We ran r²SCAN+rVV10 on cubic MgPo$_2$ (space group Pa$\bar{3}$) and found that its volume is 32.0 A^3/atom.
We ran r²SCAN+rVV10 on monoclinic C$_8$H$_9$N$_3$ (space group P2$_1$/c) and found that its volume is 8.8 A^3/atom.
We ran HSE12+SOC on cubic PtAg$_3$ (space group Pm$\bar{3}$m) and found that its volume is 16.8 A^3/atom.
We ran DFT-r2SCAN on monoclinic Cu$_3$BrF$_4$ (space group C2/c) and found that its volume is 14.0 A^3/atom.
When Nb2WRu4Co (space group C2/m) is calculated with DFT-PBEsol, the volume is 14.2 A^3/atom.
We ran r²SCAN+rVV10 on Li2Mg4Pd4GeSb3 (space group Cmm2) and found that its volume is 17.9 A^3/atom.
When SnZn5SeTe5 (space group Cm) is calculated with DFT-r2SCAN, the volume is 29.0 A^3/atom.
We ran DFT (LDA) on ZrTiBSe (space group R3m) and found that its volume is 15.2 A^3/atom.